Task: estimate the PBE+D3(BJ) result for an isolated sheet of WMo3S8 [Cm, no. 8] (2-layer-thick film).
Answer: calculated minimum direct band gap 1.651 eV